First-principles data

At the r2SCAN+U level, KInUCl6 (space group P-31c) shows an absolute local spin moment on U including SOC of 1.78 μ_B and a net spin magnetic moment including spin–orbit interaction of 1.90 μB per formula unit.
At the r2SCAN+rVV10 level, K2C4O2S2·2H2O (space group P21/c) shows a bandgap pressure coefficient α_P of -223 meV/GPa, a theoretical volumetric deformation potential of the energy gap of 3.85 eV, a theoretical dE_g^dir/d ln V of 3.85 eV and a bulk modulus under hydrostatic loading of 17.2 GPa.
According to r2SCAN meta-GGA, tetragonal PrZnSbO (space group P4/nmm) (calculated at 300 K) has a cubic force at classical thermal amplitudes (% of harmonic) of 20, a four-phonon share of heat-carrying phonon scattering in per cent of 13 and a percentage contribution of tunneling to thermal conductivity of 3.
According to r2SCAN meta-GGA, tetragonal BaMg₂Sb₂ (space group I4/mmm) has a lowest zone-centre optic mode frequency (negative when imaginary) of 50.11 cm-1, an average κ_L at room temperature of 1.873 W m-1 K-1, a κ_lat ⊥ c at room temperature of 2.237 W m-1 K-1, a lattice thermal conductivity κ_L along c at room temperature of 1.146 W m-1 K-1 and a directionally averaged lattice thermal conductivity at room temperature without isotope scattering of 1.975 W m-1 K-1.
According to r2SCAN+rVV10 with HSE06 band edges, the Zr_Sc defect in orthorhombic Sc₂Te₃ (space group Fddd) (16g site at (0.12, 0.12, 0.04)) has a (+1/0) level relative to the valence band maximum of 0.59 eV and a (+1/0) level's depth below the conduction band minimum of 0.01 eV.
At the BLYP level, tetragonal SrHfPb₂O₆ (space group P4mm) shows a theoretical band gap of 0.81 eV.
At the r2SCAN meta-GGA level, orthorhombic TlNbB₂O₆ (space group Pna2₁) shows an electron effective mass m_e* along the a direction of 0.92 m0, an electron effective mass along the b axis of 1.2 m0 and an effective electron mass in the c direction of 1.5 m0.
At the HSE06+BSE level, tetragonal SnPbTi₂O₆ (space group I4mm) shows a ground-state direct-exciton binding energy of 0.406 eV, an excitation energy of the lowest-lying bright excitonic state of 2.858 eV and a real part of the complex refractive index at 589 nm with excitonic effects of 2.633.
At the G₀W₀@r2SCAN+U level, CuPd3O4 (space group Pmna) (start: r²SCAN+U) shows a splitting between majority- and minority-spin CBMs (r²SCAN+U+G0W0) of 0.00 eV and a VBM spin splitting from G0W0 with an r2SCAN+U starting point of 0.00 eV.
At the r2SCAN+U level, trigonal KFeMo₂O₈ (space group P3̄m1) shows a shear modulus μ of 24 GPa and a Young's modulus E of 60 GPa.
At the r2SCAN+rVV10 level, P-3m1 Ca(OH)2(0001) on Im-3m Mo(110) (remark: carriers leaked into the film; an idealized interface; this method failed its lab check) shows an ion-clamped inverse interfacial capacitance C_i⁻¹ of -2.0 m²/F and a ΔEOT in the optical (ion-clamped) limit of -0.7 Å.
At the a dielectric-dependent hybrid + spin-orbit coupling level, the interface of Y₀.₅Bi₀.₅Al₀.₅In₀.₅O₃ with CaSnO₃ on SrTiO₃(001) shows a valence-band offset (first layer minus the second layer) of 1.676 eV, a theoretical energy gap of the first layer of 4.231 eV and a theoretical energy gap of the second layer of 5.189 eV.
According to r2SCAN meta-GGA, orthorhombic HfTiB₄ (space group Immm) has a mean atomic volume of 9.2 Å³/atom.
According to SevenNet-0 (machine-learned potential), cubic PdCuGa₂ (space group Fm3̄m) has a lowest zone-centre optic mode frequency (negative when imaginary) of 40.04 cm-1.
At the r2SCAN meta-GGA level, tetragonal Sc₂VAuN (space group P4/mmm) shows a maximum spin moment within an atomic sphere of 1.43 μ_B.
According to r2SCAN+U, monoclinic Ca₂FeMoO₆ (space group P2₁/c) has an asymmetry parameter of the electric field gradient at Ca of 0.33 and an asymmetry parameter of the electric field gradient at Fe of 0.15.